{"compound": "MgNiF6", "space_group": "R-3", "system": "at 300 K", "method": "r2SCAN+U", "cubic anharmonicity of the forces at classical thermal amplitudes as a percentage of the harmonic term": 16, "four-phonon percentage of the total scattering rate of heat-carrying phonons": 10, "percentage of lattice thermal conductivity from wave-like tunnelling": 3}
{"compound": "Cs4CaMg3F12", "space_group": "R-3m", "system": "at 600 K", "method": "DFT-r2SCAN", "cubic anharmonicity of the forces at classical thermal amplitudes as a percentage of the harmonic term": 30, "four-phonon percentage of the total scattering rate of heat-carrying phonons": 17, "percentage of lattice thermal conductivity from wave-like tunnelling": 39}